As measured, HfO2 (monoclinic, P21/c) has a linear thermal expansion coefficient of 6.4 10⁻⁶/K (ceramic, mean up to the upper temperature). As measured, HfO2 (phase not stated) has a linear thermal expansion coefficient of 6.5 10⁻⁶/K (technical insulator ceramic). Within r2SCAN, polar orthorhombic HfO<sub>2</sub> in Pca2<sub>1</sub>, #29 is found to have an α<sub>a</sub> (300 K) of 8.7 ppm/°C, a coefficient of linear thermal expansion (CLTE) parallel to b at 300 K of 5.5 ppm/°C and an axial thermal expansivity α<sub>c</sub> at 300 K of 6.5 ppm/°C.

Ga<sub>4</sub>V<sub>2</sub>O<sub>9</sub> in P-3c1, #165 was studied in r2SCAN+U, where its α<sub>a</sub> (300 K) equals 9.0 ppm/°C, its coefficient of linear thermal expansion (CLTE) parallel to b at 300 K equals 9.0 ppm/°C and its axial thermal expansivity α<sub>c</sub> at 300 K equals 1.8 ppm/°C.

Al8C3N4 in R-3m was studied in r2SCAN, where its α<sub>a</sub> (300 K) equals 3.5 ppm/°C, its coefficient of linear thermal expansion (CLTE) parallel to b at 300 K equals 3.5 ppm/°C and its axial thermal expansivity α<sub>c</sub> at 300 K equals 5.9 ppm/°C.

Within r2SCAN, TiS in P-6m2, #187 is found to have an α<sub>a</sub> (300 K) of 8.8 ppm/°C, a coefficient of linear thermal expansion (CLTE) parallel to b at 300 K of 8.8 ppm/°C and an axial thermal expansivity α<sub>c</sub> at 300 K of 8.0 ppm/°C.